DFT results

1. SiC (P3m1), +2% (11-20) biaxial strain, out-of-plane dimension fixed: GGA-PBEsol reciprocal of the direction-averaged inverse hole effective mass 0.603 mₑ, energy relative to the unstrained structure 14.47 meV per atom, mean in-plane normal stress in the tension-positive convention 10.76 GPa [measured: unstrained SiC (α, P63mc): hole mass 1 m_e (weighted average)]
2. ordered Cd0.6Zn0.4S0.2Se0.8 (R3m): HSE volume 25.9 Å³ per atom